Computed values

Q: What does r2SCAN give for CaAg₂WS₄ [Pma2, no. 28]?
A: The unit cell volume is 780.8 Å³ and the number of atoms in the cell is 32.

Task: estimate the PET-OMat-S (machine-learned potential) result for Sc₂Ni₂SnTe [R3m, no. 160].
Answer: unit cell volume (hexagonal axes) 345.9 Å³ and number of formula units Z 3

Q: What does r2SCAN give for RhIrPt₂ [P4mm, no. 99]?
A: The unit cell volume (4 atoms) is 58.52 Å³.

Task: estimate the r2SCAN result for RhPdCuAl [F-43m, no. 216].
Answer: unit cell volume 211.4 Å³ and number of formula units Z 4

Task: estimate the r2SCAN+rVV10 result for CaSn₂Se₄F₂ [R-3m, no. 166].
Answer: unit cell volume (hexagonal axes, Z = 3) 602.9 Å³ and volume per atom 22.33 Å³

Q: What does PBEsol give for InGaAlSb₃ [P3m1, no. 156]?
A: The unit cell volume (Z = 1) is 184.8 Å³.

Task: estimate the HSE06 result for Ga₂₇As₂₅N₂ [P1, no. 1].
Answer: unit cell volume 1178 Å³ and number of formula units Z 1

Task: estimate the EAM (force field) result for Pt2Cu [I41/amd].
Answer: unit cell volume 174.6 Å³ and number of formula units Z 4

Task: estimate the PET-OMat-S (machine-learned potential) result for InGa₂P₃ [Imm2, no. 44].
Answer: unit cell volume 271.1 Å³ and number of atoms in the cell 12

Task: estimate the r2SCAN result for K₂Ti₄O₉ [C2/m, no. 12].
Answer: unit cell volume 797.4 Å³, number of formula units Z 4 and volume per atom 13.29 Å³

Task: estimate the r2SCAN result for KNaCrO4 [P3m1].
Answer: unit cell volume 210.8 Å³ and number of formula units Z 2

Q: What does r2SCAN give for HfNi₂Al₅ [I4/mmm, no. 139]?
A: The unit cell volume (Z = 2) is 228.5 Å³ and the volume per atom is 14.28 Å³.

Q: What does r2SCAN+U give for PbIn2NpBr8 [P2/m]?
A: The unit cell volume (Z = 1) is 468.6 Å³.

Task: estimate the PET-OMat-S+D3(BJ) (machine-learned potential) result for Bi₂OS₂ [P4/nmm, no. 129].
Answer: unit cell volume (10 atoms) 216.2 Å³

Task: estimate the MACE-MPA-0+D3(BJ) (machine-learned potential) result for Y₂ScInN₄ [Pmmm, no. 47].
Answer: unit cell volume 106.3 Å³ and number of formula units Z 1

Task: estimate the r2SCAN result for SiGe [Imm2, no. 44].
Answer: unit cell volume 180.3 Å³ and number of atoms in the cell 8